Simulation summary

Q: What does PBEsol give for the (10-10) face of barium zirconate (BaZrO3) in No. 167 (6.8 Å slab)?
A: The surface ionisation energy is 5.64 eV.

Q: What does HSE06 give for BaCaBiH in No. 187?
A: The volume is 29.5 Å^3/atom.